Computed values

[DFT-r2SCAN] In2AlN2Sb (P3m1): volume of the conventional unit cell (Z = 1) = 112.8 Å³
[PBE+U] FeCr2PtO6 (Cmmm): volume of the conventional unit cell = 222.8 Å³, number of atoms in the cell = 20
[DFT-r2SCAN] Tl6TeO12 (R-3): volume of the conventional unit cell (hexagonal axes, 57 atoms) = 777.5 Å³
[rev-vdW-DF2] TlInTeSe (Fmmm): volume of the conventional unit cell = 986.6 Å³, number of formula units Z = 8